First-principles data

Calculations on spinel MnCr2S4 with r2SCAN yield a total magnetic moment of 6.00 μB/formula unit. Calculations on CoBeB (Ima2) with r2SCAN yield a net magnetic moment of 0.00 μB/formula unit. Calculations on WRuO4 (P-6m2) with PBE+D3(BJ) (remark: another spin order may be lower) yield a magnetic moment of 0.74 μB per formula unit. Calculations on Na4BaO3 (P-6m2) with PBEsol yield a net moment of 0.00 μB per formula unit. Calculations on Rb6W2MoO12 (C2/m) with r2SCAN yield a total magnetic moment of 0.00 μB/formula unit. Calculations on Pb2HfRuO6 (C2/m) with PW91 (remark: another spin order may be lower) yield a net moment of 2.0 μB/formula unit. With PBEsol, we obtain for Cu4CoSi2S7 (C2) (remark: not the ground state) a total spin moment per formula unit of 2.98 μB. Calculations on MnV2F12 (P2_1) with r2SCAN+U+rVV10 (remark: the magnetic order is undecided) yield a net moment per formula unit of 5.00 μB. With r2SCAN+U, we obtain for CuCoScF7 (P-1) a magnetic moment of 0.00 μB/formula unit. With r2SCAN, we obtain for ScFe3 (R-3m) a net moment per formula unit of 6.25 μB. Calculations on TlFe(AsO4)2 (I-4m2) with r2SCAN+U yield a net magnetic moment per formula unit of 0.00 μB. Calculations on Sc5As3P (P4/nmm) with r2SCAN (remark: the magnetic order is undecided) yield a total magnetic moment per formula unit of 0.5 μB. Calculations on Fe3Tl2B2 (Cmmm) with PBEsol (remark: another spin order may be lower) yield a magnetic moment of 4.96 μB per formula unit. Calculations on L10-ordered MnGa with r2SCAN (remark: other calculations of this phase find no net moment) yield a net moment of 2.91 μB/formula unit. With r2SCAN, we obtain for MnTaO4 (P21/c) a total magnetic moment per formula unit of 0.00 μB. With r2SCAN, we obtain for TiRe2Co3P3 (Amm2) a magnetic moment of 1.96 μB/formula unit. Calculations on NaTlO (P3m1) with r2SCAN yield a net moment of 0.00 μB per formula unit. Calculations on Eu3InO6 (Cmc2_1) with r2SCAN yield a total magnetic moment per formula unit of 18.0 μB. Calculations on Cu2Zn3S4 (P-4m2) with r2SCAN+rVV10 yield a total spin moment of 0.00 μB per formula unit. With r2SCAN, we obtain for Na2BaO2 (P-3m1) a magnetic moment per formula unit of 0.00 μB. With r2SCAN+rVV10, we obtain for Ca2BiNbO6 (R3) a total spin moment of 0.00 μB/formula unit. With SOGGA11-X, we obtain for Mn2GeBr6 (P-31m) (remark: another spin order may be lower) a total spin moment per formula unit of 10.00 μB. With r2SCAN, we obtain for Sr4Au7Sn9 (P-4m2) a net moment of 0.00 μB/formula unit. With LDA, we obtain for Zr4CoCu (P4/mcc) a net moment of 0.00 μB/formula unit. With PBE, we obtain for Cs3Sc2Br9 (P-3m1) a net magnetic moment of 0.00 μB/formula unit. Calculations on U4O9 (Pm-3m) with r2SCAN+U yield a net moment of 6.00 μB per formula unit. With r2SCAN+rVV10, we obtain for La8Si3Sb3 (C2) a total magnetic moment per formula unit of 0.00 μB. Calculations on Fe4O5 (Cmcm) with vdW-DF-cx (remark: not the ground state) yield a total magnetic moment of 17.03 μB per formula unit. Calculations on RbGaS3 (P2_1/c) with r2SCAN yield a net magnetic moment of 0.00 μB/formula unit. With r2SCAN, we obtain for MgNiPd2 (P4/mmm) a net magnetic moment of 0.00 μB/formula unit. Calculations on GeC2Br2 (P-3m1) with r2SCAN+D4 yield a net magnetic moment per formula unit of 0.00 μB. With SCAN, we obtain for RuAg (P-6m2) (remark: another spin order may be lower) a total magnetic moment per formula unit of 1.25 μB.